DFT results

Sr2CaPd9 in R-3m by DFT-r2SCAN → absorption of a small sphere in water (400 to 700 nm) 21 μm²/μm³, absorption of a small sphere in water (700 to 1350 nm) 5.3 μm²/μm³
Sr2ScIr4Ge3 in P-4m2 by DFT-r2SCAN → absorption of a small sphere in water (400 to 700 nm) 14 μm²/μm³, absorption of a small sphere in water (700 to 1350 nm) 6.0 μm²/μm³
cubic TiMn2Fe in F-43m, No. 216 by DFT-r2SCAN → absorption of a small sphere in water (400 to 700 nm) 12 μm²/μm³, absorption of a small sphere in water (700 to 1350 nm) 2.7 μm²/μm³
Na5Sn2 in R-3m by DFT-r2SCAN → absorption of a small sphere in water (400 to 700 nm) 11 μm²/μm³, absorption of a small sphere in water (700 to 1350 nm) 8.3 μm²/μm³
tetragonal MgAu5In2 in I4/mmm, No. 139 by DFT-r2SCAN → absorption of a small sphere in water (400 to 700 nm) 13 μm²/μm³, absorption of a small sphere in water (700 to 1350 nm) 2.2 μm²/μm³
cubic SrYIr4 in F-43m, No. 216 by DFT-r2SCAN → absorption of a small sphere in water (400 to 700 nm) 13 μm²/μm³, absorption of a small sphere in water (700 to 1350 nm) 2.3 μm²/μm³
trigonal Sr3Fe2PtO9 in P-3m1, No. 164 by r²SCAN+U → absorption of a small sphere in water (400 to 700 nm) 14 μm²/μm³, absorption of a small sphere in water (700 to 1350 nm) 14 μm²/μm³
hexagonal LaNi2Ag3 in P6/mmm, No. 191 by DFT-r2SCAN → absorption of a small sphere in water (400 to 700 nm) 20 μm²/μm³, absorption of a small sphere in water (700 to 1350 nm) 4.9 μm²/μm³